First-principles data

| compound | symmetry | theory | me* [m_0] |
|---|---|---|---|
| Cd₂PoSe | P-4m2, #115 | r²SCAN+rVV10 | 0.04 |
| Ac2CdMnO6 | C2/m | r²SCAN+U | 1.00 |